Simulation summary

With GGA-PBEsol, we obtain for Sr5SSe4 in Immm a harmonic mean of the directional hole effective masses of 0.420 mₑ.

With r²SCAN, we obtain for intermetallic Zr6CrIn2 in P-62m an atomic volume of 22.3 Å^3/atom.

With r2SCAN+rVV10, we obtain for the (10-11) face of cesium neodymium telluride (CsNdTe2) in R-3m (a half layer of Cs termination above Te, from the bulk band edges) (remark: 4f levels left out) a surface electron affinity of 2.70 eV.

Calculations on hexagonal NbN(10-10)/rhombohedral CaCN2(01-12), coincidence cell 2 with r2SCAN+rVV10 (remark: this method failed a lab check: work of separation) yield an interfacial work of separation of 0.798 J/m2.